{"compound": "intermetallic HfAg", "space_group": "P4/nmm, no. 129", "method": "B3LYP", "cell volume V [Å³]": 81.16, "number of formula units Z": 2, "volume per atom [Å³]": 20.29}
{"compound": "vanadium oxide (V2O5)", "space_group": "Pmm2, no. 25", "method": "DFT (PBEsol)", "cell volume V (14 atoms) [Å³]": 146.1, "volume per atom [Å³]": 10.44}
{"compound": "La5CS4", "space_group": "I4/m, no. 87", "method": "r2SCAN+rVV10", "cell volume V (20 atoms) [Å³]": 491.4}
{"compound": "ZrPtSSe3", "space_group": "Cm, no. 8", "method": "r2SCAN+D3(BJ)", "cell volume V [Å³]": 271.4, "number of atoms in the cell": 12, "volume per atom [Å³]": 22.62}
{"compound": "Ba2MgPtO6", "space_group": "Fm-3m", "method": "r2SCAN meta-GGA", "cell volume V (40 atoms) [Å³]": 529.6}
{"compound": "TeOSe", "space_group": "P2_1/m, no. 11", "method": "MACE-MPA-0+D3(BJ) (machine-learned potential)", "cell volume V (6 atoms) [Å³]": 128.9}
{"compound": "Ti4Ta2HfVSi8", "space_group": "Cmmm, no. 65", "method": "vdW-DF", "cell volume V [Å³]": 509.5, "number of formula units Z": 2}
{"compound": "lithium iron oxide (Li14Fe2O9)", "space_group": "P1, no. 1", "method": "PBE+U", "cell volume V (Z = 1) [Å³]": 237.8}
{"compound": "lanthanum yttrium gallium oxide (LaYGa2O6)", "space_group": "I-42m, no. 121", "method": "DFT (PBEsol)", "cell volume V [Å³]": 225.1, "number of atoms in the cell": 20}
{"compound": "hafnium silicide (HfSi)", "space_group": "C2/c, no. 15", "method": "SevenNet-0 (machine-learned potential)", "cell volume V [Å³]": 137.3, "number of atoms in the cell": 8}
{"compound": "thallium silver sulfide (TlAgS)", "space_group": "C2/m, no. 12", "method": "optB86b-vdW", "cell volume V [Å³]": 603.8, "number of formula units Z": 8}
{"compound": "Sr4Se3Te", "space_group": "I4/mmm, no. 139", "method": "PET-MAD-S 1.6 (machine-learned potential)", "cell volume V [Å³]": 519.7, "number of formula units Z": 2}
{"compound": "bismuth magnesium scandium sulfide (BiMg2Sc3S8)", "space_group": "R-3m, no. 166", "method": "r2SCAN meta-GGA", "cell volume V (hexagonal axes, 42 atoms) [Å³]": 952.6, "volume per atom [Å³]": 22.68}
{"compound": "Ti2Ir4Ni2B", "space_group": "I4/mmm", "method": "HSE06 hybrid DFT", "cell volume V [Å³]": 229.3, "number of formula units Z": 2}
{"compound": "rhombohedral BiAlO3", "method": "HSE06 hybrid DFT", "cell volume V (hexagonal axes) [Å³]": 333.1, "number of atoms in the cell": 30}
{"compound": "PbSnSSe", "space_group": "C2", "method": "PET-OMAD-S (machine-learned potential)", "cell volume V (32 atoms) [Å³]": 835.8}
{"compound": "Co2Cu2In2BiSb", "space_group": "Pm, no. 6", "method": "HSE06 hybrid DFT", "cell volume V [Å³]": 136.8, "number of atoms in the cell": 8}
{"compound": "palladium tin sulfide (PdSnS4)", "space_group": "P2/m, no. 10", "method": "rVV10", "remark": "doubtful: it relaxed to a cell whose proportions differ from the given one's by over 8%", "cell volume V [Å³]": 125.5, "number of formula units Z": 1, "volume per atom [Å³]": 20.91}
{"compound": "intermetallic TiNb4Ru5", "space_group": "P4/mmm, no. 123", "method": "PET-OMAD-S (machine-learned potential)", "cell volume V [Å³]": 151.8, "number of formula units Z": 1}
{"compound": "scandium cadmium sulfide (Sc2CdS4)", "space_group": "I-42d, no. 122", "method": "PET-OMAD-S (machine-learned potential)", "cell volume V [Å³]": 569.0, "number of atoms in the cell": 28}
{"compound": "nickel titanium oxide (NiTi11O24)", "space_group": "C222, no. 21", "method": "r2SCAN+U", "cell volume V (Z = 2) [Å³]": 814.3}
{"compound": "lithium niobium oxide (LiNbO3)", "space_group": "C2/m, no. 12", "method": "DFT-LDA", "cell volume V [Å³]": 227.2, "number of formula units Z": 4, "volume per atom [Å³]": 11.36}
{"compound": "Zr2IrNi", "space_group": "Amm2", "method": "PET-OMat-S (machine-learned potential)", "cell volume V (Z = 2) [Å³]": 142.4}
{"compound": "yttrium hafnium nitride (Y9Hf10N20)", "space_group": "P-1, no. 2", "method": "r2SCAN meta-GGA", "cell volume V (Z = 1) [Å³]": 511.7}
{"compound": "Ni2(AsO4)Cl", "space_group": "I41/amd", "method": "r2SCAN+U", "cell volume V [Å³]": 430.4, "number of formula units Z": 4}
{"compound": "yttrium aluminum oxide (YAlO3)", "space_group": "R-3c, no. 167", "method": "SevenNet-0 (machine-learned potential)", "cell volume V (hexagonal axes) [Å³]": 312.3, "number of formula units Z": 6}
{"compound": "strontium silver phosphide (SrAgP)", "space_group": "P6_3/mmc, no. 194", "method": "r2SCAN meta-GGA", "cell volume V (Z = 2) [Å³]": 140.0}
{"compound": "silver iodide (AgI)", "space_group": "F-43m, no. 216", "method": "r2SCAN+rVV10", "cell volume V (Z = 4) [Å³]": 276.9}
{"compound": "intermetallic Zr3V4Fe2", "space_group": "P-1, no. 2", "method": "r2SCAN meta-GGA", "cell volume V (Z = 2) [Å³]": 288.2}
{"compound": "PtAlSi", "space_group": "P4/nmm", "method": "r2SCAN meta-GGA", "cell volume V [Å³]": 98.04, "number of atoms in the cell": 6}
{"compound": "intermetallic Ta2Ru2Al", "space_group": "P4/mbm, no. 127", "method": "DFT (PBEsol)", "cell volume V [Å³]": 161.9, "number of formula units Z": 2}
{"compound": "Ca16FeSi7O32", "space_group": "P1", "method": "r2SCAN meta-GGA", "cell volume V (56 atoms) [Å³]": 691.6, "volume per atom [Å³]": 12.35}